Computed values

With r2SCAN, we obtain for GeIrTe (P21/c) a r²SCAN bandgap excluding SOC of 0.94 eV.

Calculations on Cs3WCl2F6 (C2/m, no. 12) with r²SCAN+U yield a Curie–Weiss temperature of -0.14 K.

Calculations on CoPt7 (Fm-3m) (+2% biaxial strain in the (001) plane) with HISS (remark: doubtful) yield a density of states within about 0.2 eV of the Fermi energy of 0.441 states/eV per atom, an energy relative to the unstrained structure of 11.01 meV/atom and a mean in-plane normal stress in the tension-positive convention of 5.234 GPa.

With r2SCAN, we obtain for LiGdP2S6 (P-1, no. 2) a formation energy of -1.1 eV/atom.

Calculations on Ti2ZnSn (I4/mmm, no. 139) with r2SCAN yield a density of states within about 0.4 eV of the Fermi energy of 0.706 states/eV per atom.

Calculations on Eu6TaO12 (R-3, no. 148) with r2SCAN yield a DOS at E_F with SOC of 0.52 per eV per atom.

Calculations on Y3Pd2Ga9 (Immm, no. 71) with r2SCAN yield a shortest Ga–Ga distance of 2.51 Å, a Pd–Ga nearest-neighbor distance of 2.58 Å, an Y–Ga nearest-neighbor distance of 3.06 Å and an Y–Pd nearest-neighbor distance of 3.06 Å.

Calculations on KPuO(AsO4) (C2/c, no. 15) with r2SCAN yield an As–O nearest-neighbor distance of 1.69 Å, a Pu–O nearest-neighbor distance of 2.08 Å and a K–O nearest-neighbor distance of 2.61 Å.

With r²SCAN with HSE06 band edges, we obtain for a tantalum monovacancy (V_Ta) in sulvanite-type copper tantalum sulfide (P-43m, no. 215) (at the chemical potential limit most favorable to the defect) a formation energy at the VBM for charge state -2 of 5.47 eV and a formation energy at the VBM for charge state -4 of 11.36 eV.

Calculations on K2HfTeO6 (Fm-3m) (-2.4% uniaxial strain along [001]) with r2SCAN yield a calculated lowest direct bandgap of 3.397 eV.

Calculations on Ge3C2 (I-4m2) (at 2 GPa) with rev-vdW-DF2 yield a volume per atom of 14 Å3/atom.

Calculations on PtSbSe4 (C2/m, no. 12) with r²SCAN+rVV10 yield an orbital-resolved DOS at E_F for Pt 5d (eV⁻¹ per Pt atom) of 0.31, an orbital-resolved DOS at E_F for Sb 5s (eV⁻¹ per Sb atom) of 0.57, an orbital-resolved DOS at E_F for Sb 5p (eV⁻¹ per Sb atom) of 0.056 and an orbital-resolved DOS at E_F for Se 4p (eV⁻¹ per Se atom) of 0.60.

Calculations on PdAgAuSn2 (P4/nmm) with r2SCAN yield an imaginary part of the dielectric constant due to interband transitions at 3 eV of 9.0 and an imaginary part of the dielectric constant due to interband transitions at 5 eV of 4.9.

Calculations on TaNbW8Mo2 (P-1) with r2SCAN yield an avg. distance from Ta to its 8 NNs of 2.768 Å.

With r2SCAN, we obtain for Ba2Zn2In (C2/m, no. 12) a worst-axis resistivity scaling figure of merit ρ_0 × λ of 34.7 ×10⁻¹⁶ Ω m².

Calculations on a (40-1)-oriented Mn2NbSe6 surface (C2/m, no. 12) (outermost layer Se (out of MnSe), subsurface Mn (out of MnSe) and Se) with r²SCAN+rVV10 yield a work function φ of 5.3 eV.

With r2SCAN, we obtain for Hf2CuSi4 (Cmcm, no. 63) a reflectance at a wavelength of 450 nm of 52 %, a reflectance at a wavelength of 550 nm of 53 %, a reflectance at a wavelength of 633 nm of 54 % and a reflectance at a wavelength of 650 nm of 54 %.

Calculations on IGZO (R3m, no. 160) (-1% [0001] uniaxial strain) with PBEsol yield a volume per atom of 12 Å3/atom.

Calculations on HfSi2GeO8 (Cmm2) with r2SCAN yield a volume per atom of 9 Å3/atom.

Calculations on Ti6ZnBi2 (P-62m, no. 189) with r2SCAN (remark: metallic, and in good metals electrons carry most of the heat) yield a bulk modulus divided by modulus of rigidity of 1.98, a longitudinal wave speed c_L of 4.81 km s⁻¹, a speed of sound (transverse waves) of 2.64 km s⁻¹, a Debye-averaged speed of sound of 2.94 km s⁻¹, a T_Debye of 329 K and a minimal lattice thermal conductivity (k_min) of 0.79 W/mK.

Calculations on magnesium manganite (Cm, no. 8) with r²SCAN+U yield a T_N of 130 K, a T_ord (mean field) of 210 K, a Curie–Weiss temperature of 94 K, a magnon bandwidth of 45 meV, a maximum magnon velocity of 3.6 km s⁻¹ and a velocity of the slowest spin waves of 2.3 km s⁻¹. When MgMn2O4 (I41/amd) is measured, the Curie-Weiss temperature is -450 K. When MgMn2O4 (spinel) is measured, the Néel temperature is 49 K.

Calculations on ScHfIrAu (P4mm, no. 99) with r2SCAN yield an orbital-resolved DOS at E_F for Sc 3d (eV⁻¹ per Sc atom) of 0.69, an orbital-resolved DOS at E_F for Hf 5d (eV⁻¹ per Hf atom) of 0.97, an orbital-resolved DOS at E_F for Ir 5d (eV⁻¹ per Ir atom) of 0.71 and an orbital-resolved DOS at E_F for Au 5d (eV⁻¹ per Au atom) of 0.12.

With r2SCAN, we obtain for a (10-10)-oriented Nb3Mo3Al2 surface (R32, no. 155) a work function φ of 4.1 eV.

With r2SCAN, we obtain for Fe3VSe4 (P-4, no. 81) a bulk elastic modulus of 35 GPa.